tetragonal BaTe$_2$ (I4/mcm); r²SCAN; unit cell volume 474.6 Å³; number of formula units Z 4
NbNi2Al5 (I4/mmm); GGA-PBEsol; unit cell volume (Z = 2) 219.8 Å³
Sc2Te (I4/mmm); GGA-PBEsol; unit cell volume 262.5 Å³; number of atoms in the cell 12
antiperovskite Sr$_3$NSb (Pm-3m); GGA-PBE; unit cell volume 141.9 Å³; number of atoms in the cell 5; volume per atom 28.38 Å³
monoclinic Ag$_3$In$_3$Bi$_2$ (Pm); GGA-PBEsol; unit cell volume 190.3 Å³; number of atoms in the cell 8
TlGeSbBr6 (P312); GGA-PBEsol; unit cell volume (Z = 1) 314.5 Å³
triclinic Co$_2$Ni$_3$Pt$_5$Cu$_6$ (P1); EAM (force field); unit cell volume (Z = 1) 197.8 Å³
CaMgGe (P4/nmm); MACE-MPA-0 (machine-learned potential); unit cell volume 142.5 Å³; number of atoms in the cell 6; volume per atom 23.74 Å³
ordered In₀.₅Ga₀.₅AlS₃ (R3); PET-OMat-S (machine-learned potential); unit cell volume (hexagonal axes) 571.0 Å³; number of atoms in the cell 30
stannite-type Cu$_2$ZnSnSe$_4$; r²SCAN; unit cell volume (16 atoms) 369.7 Å³; volume per atom 23.11 Å³
trigonal Ba$_2$SrS$_3$ (P-3m1); DFT-LDA; unit cell volume 175.0 Å³; number of formula units Z 1
orthorhombic Cu$_2$O(SO$_4$) (Fddd); r²SCAN; unit cell volume (64 atoms) 711.0 Å³; volume per atom 11.11 Å³
InTi4N3 (P-6m2); r²SCAN; unit cell volume 94.88 Å³; number of atoms in the cell 8
ZnIn6SiN8 (P-42m); r²SCAN+D3(BJ)-ATM; unit cell volume (Z = 1) 224.9 Å³; volume per atom 14.06 Å³
trigonal Ni$_2$Pd$_4$Cu$_3$Sn$_3$ (P3m1); r²SCAN; unit cell volume 177.3 Å³; number of formula units Z 1
CrVO4-type TlPO$_4$; GGA-PBEsol; unit cell volume 316.3 Å³; number of atoms in the cell 24